| compound | space group | theory | calculated band gap [eV] |
|---|---|---|---|
| CsRbGeO2S | C2/m | HSE06 | 4.1 |